r²SCAN+rVV10 gives C17H15ClN2O5 (P-1) an energy above the ground-state hull of 360 meV atom⁻¹, a crystal binding energy relative to isolated atoms of 4.95 eV/atom and a theoretical density of 1.56 g/cm³.
r²SCAN predicts that GeSi2O6 (C2/c) has an energy above the ground-state hull of 42 meV atom⁻¹, a crystal binding energy relative to isolated atoms of 5.94 eV/atom and a theoretical density of 2.97 g/cm³.
r²SCAN+U gives MgMn2O8P2 (P1) an energy above the ground-state hull of 36 meV atom⁻¹ and a theoretical density of 3.27 g/cm³.
r²SCAN predicts that Cu2ErO2S2Y (P4mm) (remark: 4f levels left out) has an energy above the ground-state hull of 39 meV atom⁻¹ and a theoretical density of 6.66 g/cm³.
r²SCAN predicts that BaNiPuS4 (P-1) has an energy above the ground-state hull of 62 meV atom⁻¹, a crystal binding energy relative to isolated atoms of 4.70 eV/atom, a theoretical density of 5.71 g/cm³ and a formation energy with SOC of -1.601 eV/atom.
r²SCAN predicts that Na6PdF8 (Fm-3m) has an energy above the ground-state hull of 19 meV atom⁻¹, a crystal binding energy relative to isolated atoms of 3.82 eV/atom and a theoretical density of 3.33 g/cm³.
r²SCAN+rVV10 predicts that Br8H2NaOs (C2/m) has an energy above the ground-state hull of 8 meV atom⁻¹, a crystal binding energy relative to isolated atoms of 2.67 eV/atom, a theoretical density of 4.45 g/cm³ and a formation energy with SOC of -0.487 eV/atom.
r²SCAN gives half-Heusler lithium zinc nitride an energy above the ground-state hull of 0.0 meV atom⁻¹, a crystal binding energy relative to isolated atoms of 3.00 eV/atom and a theoretical density of 4.98 g/cm³. Experimentally, it has a density of 4.61 g/cm³ (antifluorite type).
r²SCAN predicts that Li3PuS6Sc2 (C2/m) has an energy above the ground-state hull of 18 meV atom⁻¹, a crystal binding energy relative to isolated atoms of 4.78 eV/atom, a theoretical density of 3.95 g/cm³ and a formation energy with SOC of -1.966 eV/atom.
r²SCAN+rVV10 gives NpRbS2 (R-3m) an energy above the ground-state hull of 0.0 meV atom⁻¹, a crystal binding energy relative to isolated atoms of 4.90 eV/atom, a theoretical density of 5.60 g/cm³ and a formation energy with SOC of -1.875 eV/atom.
r²SCAN gives LaO12P2STa (Cc) an energy above the ground-state hull of 65 meV atom⁻¹, a crystal binding energy relative to isolated atoms of 5.85 eV/atom, a theoretical density of 3.75 g/cm³ and a formation energy with SOC of -2.568 eV/atom.
r²SCAN+rVV10 predicts that C10H16Br3HgN (P-1) has an energy above the ground-state hull of 112 meV atom⁻¹, a crystal binding energy relative to isolated atoms of 4.20 eV/atom, a theoretical density of 2.77 g/cm³ and a formation energy with SOC of -0.181 eV/atom.
r²SCAN+rVV10 gives Rb2InAcCl6 (P21/c) an energy above the ground-state hull of 105 meV atom⁻¹, a crystal binding energy relative to isolated atoms of 3.84 eV/atom, a theoretical density of 3.47 g/cm³ and a formation energy with SOC of -2.237 eV/atom.
r²SCAN+U predicts that Rb2MnO4 (rubidium manganate) (Pnma) has an energy above the ground-state hull of 0.0 meV atom⁻¹ and a theoretical density of 3.75 g/cm³.
r²SCAN+rVV10 predicts that C3H9B3Cl9N3Si3 (R3c) has an energy above the ground-state hull of 59 meV atom⁻¹, a crystal binding energy relative to isolated atoms of 4.36 eV/atom and a theoretical density of 1.79 g/cm³.
r²SCAN+rVV10 predicts that stannite Cu2GeMnTe4 has an energy above the ground-state hull of 26 meV atom⁻¹, a crystal binding energy relative to isolated atoms of 3.42 eV/atom, a theoretical density of 5.79 g/cm³ and a formation energy with SOC of -0.193 eV/atom.